{"compound": "LaBi2O4I", "space_group": "P4/mmm", "method": "Boltzmann equation in r2SCAN+rVV10", "Wigner coherence term as a fraction of the total lattice thermal conductivity at 300 K (r2SCAN, Boltzmann transport) [%]": 3.08, "r2SCAN+rVV10 anisotropy ratio (max/min) of the lattice thermal conductivity at 300 K": 5.17, "vdW-corrected r2SCAN phonon thermal conductivity κ_ph in the direction of poorest heat conduction at 300 K [W/m·K]": 1.65, "r2SCAN+vdW average phonon linewidth-to-frequency ratio at 300 K [%]": 2.9, "κ_l,avg (300 K, phonon BTE, r2SCAN) [W/m·K]": 6.23}
{"compound": "Zn2Si2AsP3", "space_group": "C2", "method": "Boltzmann equation in r2SCAN", "Wigner coherence term as a fraction of the total lattice thermal conductivity at 300 K (r2SCAN, Boltzmann transport) [%]": 0.35, "ratio of κ_L in the most conductive direction to that in the least conductive at 300 K (Boltzmann transport, r²SCAN)": 1.20, "minimum principal component of κ_ph(300 K) from the BTE at the r²SCAN level [W/m·K]": 20.80, "mean relative phonon linewidth at 300 K (BTE, r2SCAN) [%]": 0.71, "κ_l,avg (300 K, phonon BTE, r2SCAN) [W/m·K]": 23.14}
{"compound": "InGaAlSb3", "space_group": "Imm2", "method": "Boltzmann equation in r2SCAN+rVV10", "Wigner coherence term as a fraction of the total lattice thermal conductivity at 300 K (r2SCAN, Boltzmann transport) [%]": 0.27, "ratio of κ_L in the most conductive direction to that in the least conductive at 300 K (Boltzmann transport, r²SCAN)": 1.65, "minimum principal component of κ_ph(300 K) from the BTE at the r²SCAN level [W/m·K]": 10.39, "mean relative phonon linewidth at 300 K (BTE, r2SCAN) [%]": 0.57, "r²SCAN+rVV10 κ_l,avg at T = 300 K [W/m·K]": 14.8}
{"compound": "BaCaSn", "space_group": "Pnma", "method": "Boltzmann equation in r2SCAN+rVV10", "Wigner coherence term as a fraction of the total lattice thermal conductivity at 300 K (r2SCAN, Boltzmann transport) [%]": 4.22, "ratio of κ_L in the most conductive direction to that in the least conductive at 300 K (Boltzmann transport, r²SCAN)": 1.21, "minimum principal component of κ_ph(300 K) from the BTE at the r²SCAN level [W/m·K]": 1.63, "mean relative phonon linewidth at 300 K (BTE, r2SCAN) [%]": 1.28, "κ_l,avg (300 K, phonon BTE, r2SCAN) [W/m·K]": 1.76}
{"compound": "SmMoO4F", "space_group": "P21/c", "method": "Boltzmann equation in r2SCAN", "Wigner coherence term as a fraction of the total lattice thermal conductivity at 300 K (r2SCAN, Boltzmann transport) [%]": 17.02, "lattice thermal conductivity anisotropy κ_max/κ_min at 300 K (r2SCAN)": 1.4, "smallest principal value of the lattice thermal conductivity tensor at 300 K calculated with the r²SCAN functional [W/m·K]": 1.76, "mean phonon Γ/ω (r2SCAN, 300 K) [%]": 3.4, "κ_l,avg (300 K, phonon BTE, r2SCAN) [W/m·K]": 2.09}
{"compound": "CsPO3", "space_group": "P21/c", "method": "Boltzmann equation in r2SCAN+rVV10", "Wigner coherence term as a fraction of the total lattice thermal conductivity at 300 K (r2SCAN, Boltzmann transport) [%]": 9.46, "ratio of κ_L in the most conductive direction to that in the least conductive at 300 K (Boltzmann transport, r²SCAN)": 4.03, "minimum principal component of κ_ph(300 K) from the BTE at the r²SCAN level [W/m·K]": 0.88, "mean relative phonon linewidth at 300 K (BTE, r2SCAN) [%]": 3.82, "κ_l,avg (300 K, phonon BTE, r2SCAN) [W/m·K]": 1.92}
{"compound": "MgCdSe2", "space_group": "P-4m2", "method": "Boltzmann equation in r2SCAN", "Wigner coherence term as a fraction of the total lattice thermal conductivity at 300 K (r2SCAN, Boltzmann transport) [%]": 0.78, "ratio of κ_L in the most conductive direction to that in the least conductive at 300 K (Boltzmann transport, r²SCAN)": 1.20, "minimum principal component of κ_ph(300 K) from the BTE at the r²SCAN level [W/m·K]": 6.70, "mean phonon Γ/ω (r2SCAN, 300 K) [%]": 1.1, "κ_l,avg (300 K, phonon BTE, r2SCAN) [W/m·K]": 7.59}
{"compound": "monoclinic SrBiO3", "method": "Boltzmann equation in r2SCAN", "Wigner coherence term as a fraction of the total lattice thermal conductivity at 300 K (r2SCAN, Boltzmann transport) [%]": 28.95, "ratio of κ_L in the most conductive direction to that in the least conductive at 300 K (Boltzmann transport, r²SCAN)": 1.09, "minimum principal component of κ_ph(300 K) from the BTE at the r²SCAN level [W/m·K]": 1.82, "mean relative phonon linewidth at 300 K (BTE, r2SCAN) [%]": 5.59, "κ_l,avg (300 K, phonon BTE, r2SCAN) [W/m·K]": 1.90}